crystal & space group & system & theory & result \\
\hline
orthorhombic Ni4PtCu & Cmmm, orthorhombic & - & r²SCAN & convex hull distance ΔE_hull 46 meV atom⁻¹; cohesive energy 4.73 eV atom⁻¹; D(E_F) 1.27 per eV per atom; band-structure Sommerfeld coefficient γ_band 18.00 mJ/(mol K²); ρ 11.8 g/cm3; formation energy per atom including spin-orbit coupling -0.026 eV atom⁻¹ \\
tetragonal PtCuGa4 & P4/mmm, tetragonal & - & r²SCAN & convex hull distance ΔE_hull 0.0 meV atom⁻¹; cohesive energy 3.85 eV atom⁻¹; D(E_F) 0.33 per eV per atom; band-structure Sommerfeld coefficient γ_band 4.68 mJ/(mol K²); ρ 8.90 g/cm3; formation energy per atom including spin-orbit coupling -0.360 eV atom⁻¹ \\
Ca4InSn3 & Pmm2 & - & r²SCAN & convex hull distance ΔE_hull 0.0 meV atom⁻¹; cohesive energy 3.29 eV atom⁻¹; D(E_F) 0.23 per eV per atom; band-structure Sommerfeld coefficient γ_band 4.24 mJ/(mol K²); ρ 4.29 g/cm3; formation energy per atom including spin-orbit coupling -0.728 eV atom⁻¹ \\
monoclinic strontium carbide (SrC2) & - & - & r²SCAN & lowest zone-center optical phonon frequency (negative if imaginary) 65.17 cm^-1; isotropically averaged linear thermal expansion coefficient (TEC) at 300 K 14.83 10⁻⁶/K; mean Gruneisen parameter ⟨γ⟩ (300 K) 1.185; heat capacity at 300 K under constant pressure 62.55 J/(mol K); entropy (298.15 K) 82.92 J/(mol K) \\
rhombohedral Y3Pd2 & R-3, rhombohedral & - & a learned potential, harmonic, at constant volume, on a structure that the potential relaxed and DFT didn't & lattice specific heat C_v at 298 K (harmonic phonons, ML potential) 121.5 J/(mol K) \\
orthorhombic In8SnBi2 & Immm, orthorhombic & - & r²SCAN & cohesive energy 2.42 eV atom⁻¹; D(E_F) 0.39 per eV per atom; band-structure Sommerfeld coefficient γ_band 10.0 mJ/(mol K²); ρ 7.65 g/cm3; formation energy per atom including spin-orbit coupling 0.043 eV atom⁻¹ \\
monoclinic NdCrOSe2 & C2/m, monoclinic & - & r²SCAN & heat capacity at constant volume (50 K) 28.5 J/(mol K); heat capacity at constant volume (100 K) 67.0 J/(mol K); heat capacity at constant volume (200 K) 100.5 J/(mol K); heat capacity at constant volume (298 K) 112.0 J/(mol K); heat capacity at constant volume (600 K) 121.5 J/(mol K); heat capacity at constant volume (1000 K) 123.5 J/(mol K) \\
orthorhombic Nb3Pd (010) surface & Cmmm, orthorhombic & 6.6 Å slab & PBEsol+DMFT & electronic heat capacity coefficient 10.280 mJ/(mol K²) \\